Computed values

NbTi₃Sb₂P₂ in P3m1, -1.5% uniaxial deformation along [0001] | WC | computed VBM–CBM gap 0.00 eV
BaSrHfO₄ in I4mm | HSE06 | computed VBM–CBM gap 5.22 eV
Ra₄PbO₅ in I4 | r2SCAN | computed VBM–CBM gap 2.85 eV
silver(II) disulfate in P1̄ | HSE06 | computed VBM–CBM gap 1.98 eV
aluminum tetraoxycarbide in Cmc2₁ | evGW0 | computed VBM–CBM gap 6.51 eV
TiZr₃S₆Se₂ in R3̄m | r2SCANh | computed VBM–CBM gap 0.62 eV
CsBa₂Sr₄Ca₂H₅S₆ in I4/mmm | r2SCAN0 | computed VBM–CBM gap 4.20 eV
lithium hydroxide in P4/nmm | B3LYP | computed VBM–CBM gap 5.98 eV